Calculated properties

According to r²SCAN, Ba4MgAg (P4/mmm) has a Mg magnetic moment of 0.10 μ_B and an Ag magnetic moment of 0.08 μ_B.
According to r²SCAN, tetragonal Ni2RhPt (I4/mmm, #139) has a Ni magnetic moment of 0.98 μ_B, a Rh magnetic moment of 0.88 μ_B and a Pt magnetic moment of 0.41 μ_B.